Computed values

GGA-PBEsol predicts that magnesium tin nitride (MgSnN2) [I-42d] has a θ_D from the mean sound velocity of 470.9 K.
r2SCAN meta-GGA gives CoTi2Te4 (cobalt titanium telluride) [C2/m] a θ_D from the mean sound velocity of 293.8 K.
HSE06 hybrid DFT gives AgSn2Te3 (silver tin telluride) [Immm] a θ_D from the mean sound velocity of 177.5 K.